r²SCAN predicts that Ta₂WRu in #225 has a density of 16.56 g/cm³, an E_coh per atom of 7.87 eV per atom and a total density of states (TDOS) at EF of 0.25 per eV per atom.
r²SCAN gives Pa₁₄Ni₈Cu₄₂Al in #174 a density of 10.97 g/cm³, an energy relative to the most stable decomposition products of 38 meV/atom, an E_coh per atom of 4.62 eV per atom and a total density of states (TDOS) at EF of 0.66 per eV per atom.
r2SCAN+rVV10 gives ordered Hf₀.₅Ti₀.₅Se₀.₅S₂.₅ in #6 a density of 4.82 g/cm³, an energy relative to the most stable decomposition products of 35 meV/atom and an E_coh per atom of 4.94 eV per atom.
r²SCAN predicts that PbBiO₂F in #8 has a density of 8.81 g/cm³ and an E_coh per atom of 3.99 eV per atom.
r2SCAN+rVV10 gives CaGeTe₂ in #166 a density of 5.18 g/cm³ and an E_coh per atom of 3.72 eV per atom.
GGA-PBEsol gives Al2BSb3 in P3m1 a density of 4.668 g/cm³, an average nearest-neighbor distance of 2.475 angstrom, a lattice parameter along the a axis of 4.131 angstrom, a lattice constant c of 10.35 angstrom and a mean first-shell distance at the Sb site of 2.538 angstrom.
r2SCAN+D4 gives Cd₂P₃I in #15 a density of 5.16 g/cm³ and an energy relative to the most stable decomposition products of -7 meV/atom.
r²SCAN predicts that CaHg₂Tl in #123 has a density of 10.32 g/cm³, an energy relative to the most stable decomposition products of 39 meV/atom and a total density of states (TDOS) at EF of 0.48 per eV per atom.
r2SCAN+rVV10 predicts that Ca2LaBr6 in P21/m has a density of 3.90 g/cm³, an energy relative to the most stable decomposition products of 27 meV/atom and an E_coh per atom of 4.15 eV per atom.
r2SCAN+rVV10 predicts that Rb₂CuTaS₄ in #70 has a density of 4.11 g/cm³, an energy relative to the most stable decomposition products of -13 meV/atom and an E_coh per atom of 4.58 eV per atom.
r²SCAN gives CsAgCl₂ in #67 a density of 3.99 g/cm³.
r2SCAN+rVV10 gives TiBr3 in R-3 a density of 4.26 g/cm³ and an E_coh per atom of 3.78 eV per atom. As measured, TiBr3 (R-3) has a density of 4.4 g/cm³. As measured, TiBr3 (phase not stated) has a cohesive energy of 3.41 eV per atom (heats of formation).
r²SCAN gives Y2Mg3Rh8Bi3 in Pm-3m a density of 10.08 g/cm³, an E_coh per atom of 4.44 eV per atom and a total density of states (TDOS) at EF of 0.77 per eV per atom.
r2SCAN+rVV10 predicts that CsCrI₃ in #15 has a density of 4.85 g/cm³, an energy relative to the most stable decomposition products of -6 meV/atom and an E_coh per atom of 2.87 eV per atom.
r²SCAN gives Lu₂NiGe₆ in #38 a density of 8.50 g/cm³, an energy relative to the most stable decomposition products of 24 meV/atom, an E_coh per atom of 4.53 eV per atom and a total density of states (TDOS) at EF of 0.21 per eV per atom.
rev-vdW-DF2 predicts that SrPb(TeO₃)₂ in #6 has a density of 6.38 g/cm³ and an energy relative to the most stable decomposition products of 34 meV/atom.